When Pb₂S₃ (space group R-3m) is calculated with r²SCAN+rVV10, the conventional cell volume (hexagonal axes) is 366.3 Å³ and the number of formula units Z is 3.
When N (space group R-3c) is calculated with rev-vdW-DF2 (remark: doubtful: two programs disagree under rev-vdW-DF2), the volume of the unit cell (hexagonal axes, 48 atoms) is 1008 Å³ and the volume per atom is 20.99 Å³.
We ran HSE on AgCuHgSnS₄ (space group I-4) and found that its volume of the conventional unit cell is 370.4 Å³ and its number of formula units Z is 2.
We ran r²SCAN+U on CrMoF6 (space group R-3) and found that its volume of the unit cell (hexagonal axes) is 308.6 Å³, its number of formula units Z is 3 and its volume per atom is 12.86 Å³.
When indium(III) antimonide (InSb) is calculated with BLYP, the volume of the conventional unit cell (Z = 4) is 312.3 Å³.
When MgPdBi₂ (space group Cmce) is calculated with r²SCAN+rVV10, the cell volume V (32 atoms) is 781.1 Å³.
When TlGaP₂ (space group R3m) is calculated with MACE-MPA-0 (machine-learned potential), the unit-cell volume (hexagonal axes) is 290.0 Å³, the number of atoms in the cell is 12 and the volume per atom is 24.17 Å³.
We ran PET-OMAD-S (machine-learned potential) on LaY₃Se₄ (space group Pm-3m) and found that its unit cell volume is 192.7 Å³, its number of atoms in the cell is 8 and its volume per atom is 24.09 Å³.
When ordered Mg₀.₂₅Cd₀.₂₅Hg₀.₅S (space group R3m) is calculated with GGA-PBEsol, the unit cell volume (hexagonal axes) is 590.0 Å³ and the number of atoms in the cell is 24.
We ran HSE on MgZn2Sn2Se5 (space group R3m) and found that its unit cell volume (hexagonal axes) is 674.5 Å³ and its number of formula units Z is 3.
When Ba₂SrCa (space group F-43m) is calculated with HISS+SOC, the unit cell volume is 932.2 Å³ and the number of formula units Z is 4.
We ran GGA-PBEsol on PbSnSTe (space group I-4m2) and found that its unit cell volume is 457.1 Å³ and its number of atoms in the cell is 16.